Simulation summary

Compound & Symmetry & Case & Functional & Lattice strain perpendicular to the (001) planes [%] \\
\hline
Ca4La4IrRu & I4/mmm & +0.5% biaxial strain in the (001) plane & DFT (r2SCAN) & -0.386 \\